First-principles data

We ran r²SCAN+U on Bi2CoO2F4 [P-1, triclinic] and found that its cell volume is 240.7 Å³ and its number of atoms in the cell is 18.

When TaNb2P3 [P2/m, monoclinic] is calculated with PET-OMat-S (machine-learned potential), the cell volume is 198.2 Å³ and the number of atoms in the cell is 12.

We ran r²SCAN+U+rVV10 on K2NiCl4 [I4/mmm, tetragonal] and found that its cell volume (14 atoms) is 350.0 Å³.

We ran rVV10 on tin disulfide [Fd-3m, cubic] and found that its cell volume (48 atoms) is 1168 Å³ and its volume per atom is 24.33 Å³.

When Ca4BiTe2I [I4/mmm] is calculated with PET-MAD-S 1.6 (machine-learned potential), the cell volume is 536.2 Å³ and the number of formula units Z is 2.

When Na2Ti2O5 [C2/m] is calculated with r²SCAN, the cell volume is 242.6 Å³ and the number of formula units Z is 2.

We ran r²SCAN on Hf3SnO8 [Fmm2, orthorhombic] (remark: doubtful: the cell's symmetry or starting geometry may have kept it from a lower structure) and found that its cell volume is 532.9 Å³, its number of atoms in the cell is 48 and its volume per atom is 11.10 Å³.

When Ca2MgHf9N3 [P-3m1, trigonal] is calculated with SevenNet-0 (machine-learned potential), the cell volume is 287.6 Å³ and the number of atoms in the cell is 15.

We ran PET-MAD-S 1.6 (machine-learned potential) on Cd4S3Te [Amm2] and found that its cell volume (16 atoms) is 442.2 Å³.

When Ga5AlN6 [R3, rhombohedral] is calculated with GGA-PBEsol, the cell volume (hexagonal axes) is 404.1 Å³ and the number of formula units Z is 3.

When CoTh3Te2 [C2/m, monoclinic] is calculated with r²SCAN, the cell volume (Z = 4) is 717.1 Å³ and the volume per atom is 29.88 Å³.

We ran rev-vdW-DF2 on PtNiF2 [R-3m] and found that its cell volume (hexagonal axes) is 170.6 Å³, its number of atoms in the cell is 12 and its volume per atom is 14.21 Å³.

We ran MACE-MPA-0+D3(BJ) (machine-learned potential) on HgZn3Te4 [R3m, rhombohedral] and found that its cell volume (hexagonal axes) is 724.3 Å³ and its number of atoms in the cell is 24.

We ran r²SCAN on Hf4FeBi2 [I4/mcm] and found that its cell volume is 632.2 Å³ and its number of formula units Z is 4.

When tetragonal Na3SbS4 [P-421c] is calculated with OFR2, the cell volume (16 atoms) is 358.7 Å³ and the volume per atom is 22.42 Å³.

We ran r²SCAN on Bi3InO6 [Ia-3] and found that its cell volume (Z = 8) is 1302 Å³ and its volume per atom is 16.27 Å³.